Crystal, Space group, Method, DOS at E_F [per eV per atom]
NdGa₂, P6/mmm, r2SCAN, 0.40
InSn₂GeTe₄, P2/m, r2SCAN+rVV10, 0.37
NbCoSi, Pnma, r2SCAN, 0.25